We ran DFT-r2SCAN on Rb2Sc2In2O7 [P-31m] and found that its electron eff. mass (ab plane) is 0.50 mₑ and its c-axis electron effective mass is 0.52 mₑ.
We ran r²SCAN+rVV10 on Tl₂PbPaBr₈ [No. 10] and found that its electron effective mass along an axis tilted 5 degrees from [101̄] is 10 mₑ, its electron effective mass along [010] is 17 mₑ and its electron effective mass along an axis tilted 14 degrees from [101] is 31 mₑ.